First-principles data

When intermetallic MgAuAl [Pnma] is calculated with r2SCAN meta-GGA, the formation energy from the elements is -0.52 eV atom⁻¹.